{"formula": "ScNb2Ru5B2", "sg": "Cmmm", "case": "Ru-99 Moessbauer spectrometry", "xc": "r2SCAN", "⟨δ⟩ relative to Ru metal [mm/s]": -0.12}
{"formula": "ScNb2Ru3", "sg": "P4/mmm", "case": "Ru-99 Moessbauer spectrometry", "xc": "r2SCAN", "⟨δ⟩ relative to Ru metal [mm/s]": -0.01}